Simulation summary

r2SCAN+rVV10 gives CdI2-type RhTe2 a shear modulus of 21 GPa and a Young's modulus of 57 GPa.
r2SCAN+U predicts that FeGa(BO3)2 (No. 148) has a largest spin moment within a sphere of 4.09 μB.